Computed values

CaLa2Mg (P4mm) by r²SCAN -> energy above hull 43 meV/atom, cohesive energy 2.94 eV/atom, states at Fermi level 1.01 per eV per atom, unenhanced Sommerfeld coefficient 9.48 mJ/(mol K²), density 3.99 g/cm³
PbAgLi₂ (F-43m, #216) by r²SCAN -> energy above hull 0.0 meV/atom, cohesive energy 2.51 eV/atom, states at Fermi level 0.26 per eV per atom, unenhanced Sommerfeld coefficient 2.48 mJ/(mol K²), density 7.30 g/cm³, formation energy with spin-orbit coupling -0.305 eV/atom
BaAg10Ga2 (Fmmm) by r²SCAN -> energy above hull 53 meV/atom, cohesive energy 2.89 eV/atom, states at Fermi level 0.28 per eV per atom, unenhanced Sommerfeld coefficient 8.6 mJ/(mol K²), density 8.94 g/cm³
TiAuIn2 (P4/mmm) by PBEsol+DMFT -> electronic heat capacity coefficient γ 6.404 mJ/(mol K²)
Ir₂TaCa (P4/mmm, #123) by r²SCAN -> energy above hull 71 meV/atom, cohesive energy 6.63 eV/atom, states at Fermi level 0.51 per eV per atom, unenhanced Sommerfeld coefficient 4.80 mJ/(mol K²), density 13.72 g/cm³, formation energy with spin-orbit coupling -0.555 eV/atom
PtMoHf₂ (Fm-3m, #225) by PET-OMAD-S (machine-learned potential) -> lowest optical phonon at the zone centre (negative if imaginary) 129.6 cm⁻¹, mean linear thermal expansion coefficient at 300 K 7.638 10⁻⁶/K, mean Grüneisen parameter at 300 K 1.782, heat capacity at constant pressure at 300 K 97.36 J/(mol K), entropy at 298.15 K 151.04 J/(mol K)
PbNi₂La (Pmma, #51) by PBEsol+DMFT -> electronic heat capacity coefficient γ 8.420 mJ/(mol K²)
Mo₂WTaN₄ (Amm2, #38) by PBEsol+DMFT -> electronic heat capacity coefficient γ 9.280 mJ/(mol K²)
CuKRbF₄ (Cmcm, #63) by r²SCAN -> energy above hull 23 meV/atom, cohesive energy 3.82 eV/atom, states at Fermi level 0.12 per eV per atom, unenhanced Sommerfeld coefficient 2.03 mJ/(mol K²), density 3.91 g/cm³
Ni₃PdS₄ (P-43m, #215) by PBEsol+DMFT -> electronic heat capacity coefficient γ 22.176 mJ/(mol K²)
CuO2F (C2221) by PBEsol+DMFT -> electronic heat capacity coefficient γ 2.240 mJ/(mol K²)
CrNi5Rh2 (Pbam) by r²SCAN -> energy above hull 57 meV/atom, cohesive energy 4.70 eV/atom, states at Fermi level 1.17 per eV per atom, unenhanced Sommerfeld coefficient 22.08 mJ/(mol K²), density 9.75 g/cm³
RhMn₄S₈ (C2/m, #12) by r²SCAN -> isochoric heat capacity (50 K) 51 J/(mol K), isochoric heat capacity (100 K) 150 J/(mol K), isochoric heat capacity (200 K) 256 J/(mol K), isochoric heat capacity (298 K) 290 J/(mol K), isochoric heat capacity (600 K) 315 J/(mol K), isochoric heat capacity (1000 K) 321 J/(mol K)
NiSc₃C₄ (Immm, #71) by r²SCAN -> energy above hull 0.0 meV/atom, cohesive energy 6.44 eV/atom, states at Fermi level 0.21 per eV per atom, unenhanced Sommerfeld coefficient 4.00 mJ/(mol K²), density 4.52 g/cm³ [experimental value: Sommerfeld coefficient = 7.704 mJ/(mol K²) (specific heat)]
Y3AgGa12 (P4/mmm) by r²SCAN -> energy above hull 85 meV/atom, cohesive energy 3.44 eV/atom, states at Fermi level 0.31 per eV per atom, unenhanced Sommerfeld coefficient 11.5 mJ/(mol K²), density 6.68 g/cm³
Rh₂YGe₂ (I4/mmm, #139) by r²SCAN -> vibrational entropy (50 K) 14.0 J/(mol K), vibrational entropy (100 K) 52.5 J/(mol K), vibrational entropy (200 K) 118.5 J/(mol K), vibrational entropy (298 K) 164.0 J/(mol K), vibrational entropy (600 K) 248.0 J/(mol K), vibrational entropy (1000 K) 311.5 J/(mol K)
Nb₄CoC₂S₄ (P2/m, #10) by r²SCAN -> energy above hull 14 meV/atom, cohesive energy 6.18 eV/atom, states at Fermi level 0.27 per eV per atom, unenhanced Sommerfeld coefficient 6.9 mJ/(mol K²), density 6.00 g/cm³
Cr₅TiP₃ (P2₁/m, #11) by r²SCAN -> energy above hull 68 meV/atom, cohesive energy 4.10 eV/atom, states at Fermi level 0.46 per eV per atom, unenhanced Sommerfeld coefficient 9.72 mJ/(mol K²), density 5.77 g/cm³
GaPt₆Ge (I-42m, #121) by r²SCAN -> energy above hull 0.0 meV/atom, cohesive energy 5.50 eV/atom, states at Fermi level 0.55 per eV per atom, unenhanced Sommerfeld coefficient 10.40 mJ/(mol K²), density 18.02 g/cm³, formation energy with spin-orbit coupling -0.365 eV/atom
PtTaSi (P-62m, #189) by r²SCAN -> energy above hull 50 meV/atom, cohesive energy 6.81 eV/atom, states at Fermi level 0.52 per eV per atom, unenhanced Sommerfeld coefficient 3.69 mJ/(mol K²), density 14.78 g/cm³, formation energy with spin-orbit coupling -0.694 eV/atom
W3Cr13 (Amm2) by r²SCAN -> energy above hull 110 meV/atom, cohesive energy 4.22 eV/atom, states at Fermi level 0.16 per eV per atom, unenhanced Sommerfeld coefficient 6.1 mJ/(mol K²), density 9.51 g/cm³, formation energy with spin-orbit coupling 0.115 eV/atom
Mg3IrIn3Ge2 (P-62m) by r²SCAN -> energy above hull 77 meV/atom, cohesive energy 3.25 eV/atom, states at Fermi level 0.33 per eV per atom, unenhanced Sommerfeld coefficient 6.93 mJ/(mol K²), density 6.82 g/cm³, formation energy with spin-orbit coupling -0.220 eV/atom
BaZnBO₃F (P-6, #174) by r²SCAN -> vibrational entropy (50 K) 16.8 J/(mol K), vibrational entropy (100 K) 52.5 J/(mol K), vibrational entropy (200 K) 114.1 J/(mol K), vibrational entropy (298 K) 161.0 J/(mol K), vibrational entropy (600 K) 261.1 J/(mol K), vibrational entropy (1000 K) 343.0 J/(mol K)
Zn₈Ir₄La (I4/mmm, #139) by r²SCAN -> energy above hull 46 meV/atom, cohesive energy 3.78 eV/atom, states at Fermi level 0.34 per eV per atom, unenhanced Sommerfeld coefficient 10.5 mJ/(mol K²), density 11.54 g/cm³, formation energy with spin-orbit coupling -0.367 eV/atom
SrPt4Zn8 (I4/mmm) by r²SCAN -> energy above hull 45 meV/atom, cohesive energy 3.32 eV/atom, states at Fermi level 0.35 per eV per atom, unenhanced Sommerfeld coefficient 10.8 mJ/(mol K²), density 10.93 g/cm³, formation energy with spin-orbit coupling -0.514 eV/atom
SnNiTi₁₀Sb₄ (I422, #97) by r²SCAN -> energy above hull 7 meV/atom, cohesive energy 4.59 eV/atom, states at Fermi level 0.72 per eV per atom, unenhanced Sommerfeld coefficient 27.2 mJ/(mol K²), density 6.66 g/cm³, formation energy with spin-orbit coupling -0.529 eV/atom
Nb2B3 (Cmcm) by r²SCAN -> isochoric heat capacity (50 K) 5.0 J/(mol K), isochoric heat capacity (100 K) 25.5 J/(mol K), isochoric heat capacity (200 K) 61.0 J/(mol K), isochoric heat capacity (298 K) 84.5 J/(mol K), isochoric heat capacity (600 K) 111.5 J/(mol K), isochoric heat capacity (1000 K) 119.5 J/(mol K)
Au2NiIn (I4/mmm), on the lattice of Au2AgIn by PBEsol+DMFT -> electronic heat capacity coefficient γ 9.312 mJ/(mol K²)
Bi₄ThAc₂La (P2/m, #10) by r2SCAN+rVV10 -> energy above hull 0.0 meV/atom, cohesive energy 4.72 eV/atom, states at Fermi level 0.31 per eV per atom, unenhanced Sommerfeld coefficient 5.84 mJ/(mol K²), density 9.21 g/cm³, formation energy with spin-orbit coupling -1.154 eV/atom
Al₄ZnBa₃ (Pmmn, #59) by r²SCAN -> energy above hull 18 meV/atom, cohesive energy 3.02 eV/atom, states at Fermi level 0.43 per eV per atom, unenhanced Sommerfeld coefficient 8.00 mJ/(mol K²), density 3.86 g/cm³
melt-quenched amorphous Ni₀.₇₂N₀.₂₈ by r²SCAN (remark: a learned potential made the glass) -> vibrational entropy at 300 K 3.09 k_B per atom, zero-point energy 52.6 meV/atom
Ti2PbN (R-3m) by PBEsol+DMFT -> electronic heat capacity coefficient γ 6.216 mJ/(mol K²)